Calculated properties

| compound | symmetry | system | theory | remark | result |
|---|---|---|---|---|---|
| CsMgUBr6 | P-31c | - | r2SCAN+U | - | electric field gradient Vzz at Cs -4.03 ×10²¹ V/m²; cesium electric field gradient (EFG) asymmetry parameter 0.00; unsigned quadrupole coupling constant (QCC) of Cs 0.334 MHz; highest nuclear quadrupole resonance frequency of cesium 0.072 MHz; electric field gradient Vzz at Mg -0.153 ×10²¹ V/m²; magnesium electric field gradient (EFG) asymmetry parameter 0.00 |
| MgLa2Cu3Zn4 | P-4m2 | neutral Cu antisite on the Zn site (Cu_Zn) (site 3 of 3), 30-atom simulation cell | r2SCAN+SOC | doubtful: the cells may differ in a second way, such as a distortion that only some of them made, so their differences needn't come from the stated change | density of states N(E) averaged over approximately EF ± 0.4 eV 0.657 states/eV per atom |